La on the Ca site in tetragonal Li2CaGeO4 (I-42m, #121) was studied in r2SCAN with HSE06 band edges, where its E(+/-) - E_VBM equals 5.20 eV and its E_CBM - E(+/-) equals 0.97 eV.
Within DFT-PBEsol, Y8PtSe3S4 (R-3m) is found to have a density of states within about 0.4 eV of the Fermi energy of 0.460 states/eV per atom.